[DFT-r2SCAN] Al2MoTi3 in #65, biaxially strained by +1.5% in the (100) plane: longest distance from Mo to its first shell of neighbours = 2.751 Å, strain normal to the (100) plane = -0.934 %